Simulation summary

tetragonal CsKNp₂O₇ (P4/mmm) by r²SCAN → E_hull 28 meV/atom, cohesive energy of the solid 5.58 eV atom⁻¹, density 6.54 g/cc, E_form (SOC) -2.886 eV atom⁻¹